Simulation summary

N-type carriers in SnS2 (tin disulfide) (R-3m) was studied in HSE06 + spin-orbit coupling, where its Seebeck coefficient α for a doping density of 1e+18/cm³ at 900 K equals -670 μV K⁻¹, its Seebeck coefficient α for a doping density of 1e+19/cm³ at 900 K equals -472 μV K⁻¹, its Seebeck coefficient α for a doping density of 1e+20/cm³ at 900 K equals -275 μV K⁻¹ and its Seebeck coefficient α for a doping density of 1e+21/cm³ at 900 K equals -100 μV K⁻¹.
Holes in LaCoAl4 (Pmma) was studied in HSE06 + spin-orbit coupling, where its Seebeck coefficient α for a doping density of 1e+18/cm³ at 900 K equals -11 μV K⁻¹, its Seebeck coefficient α for a doping density of 1e+19/cm³ at 900 K equals -11 μV K⁻¹, its Seebeck coefficient α for a doping density of 1e+20/cm³ at 900 K equals -6 μV K⁻¹ and its Seebeck coefficient α for a doping density of 1e+21/cm³ at 900 K equals 34 μV K⁻¹.
Electrons in GaGeS (R-3m) was studied in HSE06 + spin-orbit coupling, where its Seebeck coefficient α for a doping density of 1e+18/cm³ at 900 K equals -354 μV K⁻¹, its Seebeck coefficient α for a doping density of 1e+19/cm³ at 900 K equals -242 μV K⁻¹ and its Seebeck coefficient α for a doping density of 1e+20/cm³ at 900 K equals -119 μV K⁻¹.
Within r2SCAN + spin-orbit coupling, n-type carriers in MgPSeS2 (C2/m) is found to have a Seebeck coefficient α for a doping density of 1e+18/cm³ at 900 K of -697 μV K⁻¹, a Seebeck coefficient α for a doping density of 1e+19/cm³ at 900 K of -499 μV K⁻¹, a Seebeck coefficient α for a doping density of 1e+20/cm³ at 900 K of -303 μV K⁻¹ and a Seebeck coefficient α for a doping density of 1e+21/cm³ at 900 K of -130 μV K⁻¹.
Within r2SCAN + spin-orbit coupling, holes in rock-salt CsH (Fm-3m) is found to have a Seebeck coefficient α for a doping density of 1e+18/cm³ at 900 K of 729 μV K⁻¹, a Seebeck coefficient α for a doping density of 1e+19/cm³ at 900 K of 531 μV K⁻¹, a Seebeck coefficient α for a doping density of 1e+20/cm³ at 900 K of 335 μV K⁻¹ and a Seebeck coefficient α for a doping density of 1e+21/cm³ at 900 K of 158 μV K⁻¹.
Electrons in La2HfO5 (Pnma) was studied in r2SCAN + spin-orbit coupling, where its Seebeck coefficient α for a doping density of 1e+18/cm³ at 900 K equals -673 μV K⁻¹, its Seebeck coefficient α for a doping density of 1e+19/cm³ at 900 K equals -476 μV K⁻¹, its Seebeck coefficient α for a doping density of 1e+20/cm³ at 900 K equals -287 μV K⁻¹ and its Seebeck coefficient α for a doping density of 1e+21/cm³ at 900 K equals -135 μV K⁻¹.
Within r2SCAN + spin-orbit coupling, n-type carriers in ordered Sn0.25Ge0.75Te (R3m) (remark: The undoped crystal's own electrons and holes change the coefficient by 10 μV/K or more up to 10¹⁸ per cm³ at 300 K, up to 10¹⁹ at 600 K and up to 10²⁰ at 900 K, and the second set's often at heavier doping and lower temperature too. Those values, of which some even have their sign reversed, hang on the gap, and on giving electrons and holes the same relaxation time. r2SCAN usually makes a gap too narrow. HSE06 gives these bands a gap of 0.17 eV) is found to have a Seebeck coefficient α for a doping density of 1e+18/cm³ at 900 K of 29 μV K⁻¹, a Seebeck coefficient α for a doping density of 1e+19/cm³ at 900 K of -66 μV K⁻¹, a Seebeck coefficient α for a doping density of 1e+20/cm³ at 900 K of -245 μV K⁻¹ and a Seebeck coefficient α for a doping density of 1e+21/cm³ at 900 K of -156 μV K⁻¹.
Within r2SCAN + spin-orbit coupling, electrons in B6C (R-3m) (remark: The undoped crystal's own electrons and holes change the coefficient by 10 μV/K or more up to 10²⁰ per cm³ at 300 K, up to 10²⁰ at 600 K and up to 10²¹ at 900 K, and the second set's often at heavier doping and lower temperature too. Those values, of which some even have their sign reversed, hang on the overlap, and on giving electrons and holes the same relaxation time. r2SCAN can close a real gap) is found to have a Seebeck coefficient α for a doping density of 1e+18/cm³ at 900 K of 36 μV K⁻¹, a Seebeck coefficient α for a doping density of 1e+19/cm³ at 900 K of 36 μV K⁻¹, a Seebeck coefficient α for a doping density of 1e+20/cm³ at 900 K of 30 μV K⁻¹ and a Seebeck coefficient α for a doping density of 1e+21/cm³ at 900 K of -27 μV K⁻¹.
Within r2SCAN + spin-orbit coupling, n-type carriers in Lu2(CN2)3 (lutetium carbodiimide) (R-3c) is found to have a Seebeck coefficient α for a doping density of 1e+18/cm³ at 900 K of -817 μV K⁻¹, a Seebeck coefficient α for a doping density of 1e+19/cm³ at 900 K of -618 μV K⁻¹, a Seebeck coefficient α for a doping density of 1e+20/cm³ at 900 K of -420 μV K⁻¹ and a Seebeck coefficient α for a doping density of 1e+21/cm³ at 900 K of -224 μV K⁻¹.
N-type carriers in Ca3SeO6 (R-3) was studied in r2SCAN + spin-orbit coupling, where its Seebeck coefficient α for a doping density of 1e+18/cm³ at 900 K equals -619 μV K⁻¹, its Seebeck coefficient α for a doping density of 1e+19/cm³ at 900 K equals -421 μV K⁻¹, its Seebeck coefficient α for a doping density of 1e+20/cm³ at 900 K equals -232 μV K⁻¹ and its Seebeck coefficient α for a doping density of 1e+21/cm³ at 900 K equals -84 μV K⁻¹.
N-type carriers in scheelite-type zirconium germanate was studied in HSE06 + spin-orbit coupling, where its Seebeck coefficient α for a doping density of 1e+18/cm³ at 900 K equals -770 μV K⁻¹, its Seebeck coefficient α for a doping density of 1e+19/cm³ at 900 K equals -572 μV K⁻¹, its Seebeck coefficient α for a doping density of 1e+20/cm³ at 900 K equals -373 μV K⁻¹ and its Seebeck coefficient α for a doping density of 1e+21/cm³ at 900 K equals -178 μV K⁻¹.
Electrons in MgZnGe2O6 (C2/c) was studied in r2SCAN + spin-orbit coupling, where its Seebeck coefficient α for a doping density of 1e+18/cm³ at 900 K equals -498 μV K⁻¹, its Seebeck coefficient α for a doping density of 1e+19/cm³ at 900 K equals -302 μV K⁻¹ and its Seebeck coefficient α for a doping density of 1e+20/cm³ at 900 K equals -128 μV K⁻¹.